We ran PBE on tetragonal Fe8V4Y (No. 139) and found that its unit cell volume is 337.7 Å³, its number of formula units Z is 2 and its volume per atom is 12.99 Å³. When ZrS2I2 (P-1) is calculated with rev-vdW-DF2, the unit cell volume is 303.9 Å³, the number of atoms in the cell is 10 and the volume per atom is 30.39 Å³. When hexagonal BaGaSn (No. 186) is calculated with r2SCAN, the unit cell volume is 191.3 Å³ and the number of atoms in the cell is 6. When rhombohedral AlCrO3 (No. 148) is calculated with r2SCAN, the unit cell volume (hexagonal axes, 30 atoms) is 272.4 Å³. When orthorhombic Co2O5Rb2 (No. 66) is calculated with r2SCAN+U, the unit cell volume is 724.7 Å³ and the number of formula units Z is 4. When α-quartz silicon dioxide (No. 154) is calculated with SevenNet-0+D3(BJ) (machine-learned potential), the unit cell volume is 113.6 Å³, the number of atoms in the cell is 9 and the volume per atom is 12.62 Å³. When cubic lead chloride iodide (No. 216) is calculated with r2SCAN+rVV10, the unit cell volume is 412.7 Å³, the number of formula units Z is 4 and the volume per atom is 34.39 Å³. When tetragonal GaLiMn2O4 (No. 121) is calculated with r2SCAN (remark: not the ground state), the unit cell volume (Z = 2) is 194.4 Å³. When hexagonal InRbS4Y2 (No. 187) is calculated with r2SCAN+rVV10, the unit cell volume (8 atoms) is 208.8 Å³. When triclinic Ge6SbSc3Te12 (No. 2) is calculated with r2SCAN+rVV10, the unit cell volume is 638.7 Å³ and the number of formula units Z is 1. We ran LDA on monoclinic P4Sr3Zn2 (No. 12) and found that its unit cell volume (Z = 2) is 387.0 Å³. We ran MS0 on cubic NiRu7 (No. 225) and found that its unit cell volume (32 atoms) is 419.0 Å³.